Calculated properties

Within Meep, on r2SCAN with the gap of HSE06, Pb3MoO6 (Cmc21) is found to have a wire-grid polarization extinction ratio (PER) at 193 nm of 39.3 dB and a wire grid polariser transmission at 193 nm of 26 %.
Pa$_3$Tl$_4$SbO$_{12}$ (Im$\bar{3}$m) was studied in r2SCAN meta-GGA, where its m*$_{DOS}$ (electrons) equals 3.2 m₀, its electron effective density of states (Nc) at 300 K equals 1.4e+20 per cm³, its energy separation to the next conduction band equals 0.00 eV, its effective hole mass equals 0.79 m₀, its effective hole mass for density of states calculations equals 1.9 m₀ and its hole effective density of states (Nv) at 300 K equals 6.4e+19 per cm³.
Within PBE0-1/3, CdCs$_2$Si (Cmcm) is found to have a calculated minimum direct band gap of 1.453 eV.
Sr$_3$Ge$_2$O$_7$ (I4/mmm) was studied in r2SCAN meta-GGA, where its static k value equals 16.8.